Computed values

| Compound | Space group | Functional | Remark | Result |
|---|---|---|---|---|
| amorphous BN (2.188 g/cm3) | - | r²SCAN | a learned potential made the glass | static relative permittivity 5.858 |
| orthorhombic SnPt2Ca2 | Immm, no. 71 | r²SCAN | - | D(EF) with spin-orbit interaction 0.47 per eV per atom |